* VRh3 [Pm-3m], at 600 K: r2SCAN (remark: metallic, and in good metals electrons carry most of the heat; by r2SCAN, their part is 70 W/(m K) at 300 K; the lattice part leaves out scattering by electrons, so may be too high) lattice heat conductivity 7.1 W/(m K), lattice thermal conductivity κ_pure of isotopically pure material 7.1 W/(m K), lattice thermal conductivity at a crystallite size of 100 nm 6.4 W/(m K), lattice thermal diffusivity 2.4 mm²/s, ρc_v 3.03 MJ/(m³ K), heat-capacity-weighted anharmonic phonon linewidth as a percentage of frequency 1.8
* tetragonal Sr2TiO4 (001) contacted by tetragonal NbIr (110): r2SCAN+rVV10 with HSE06 band edges (remark: this method failed a lab check: a barrier's change between two metals on one substrate) Schottky barrier to the conduction band -0.0852 eV, Schottky barrier to the valence band 3.62 eV
* K2Cu [P6/mmm]: HSE06 electronic DOS in a window of about ±0.2 eV centered on the Fermi energy 0.350 states/eV per atom, ⟨vF⟩ 7.714 10⁵ m/s, C11 7.86 GPa, C12 14.25 GPa, C13 0.36 GPa, C33 19.76 GPa
* Ce3V2N6 [I4/mmm]: r2SCAN volume 12.9 Å³ per atom
* Mg2Pt9Zn [P4/mmm]: r2SCAN density of states at the Fermi energy 0.92 per eV per atom
* Sc5Ir6Zn [Immm]: r2SCAN electric field gradient Vzz at Zn -0.18 ×10²¹ V/m², zinc electric field gradient (EFG) asymmetry parameter 0.63, size of the Zn NMR quadrupolar coupling CQ 0.537 MHz, highest zero-field quadrupole resonance frequency of the Zn nuclei 0.151 MHz
* MgTaIr2 [I4/mmm]: HISS theoretical band gap 0.00 eV
* FeNi14Sb [P4/mmm]: r2SCAN Bader volume averaged over Fe sites 10.4 Å3, Bader volume averaged over Ni sites 10.9 Å3, Bader volume averaged over Sb sites 15.3 Å3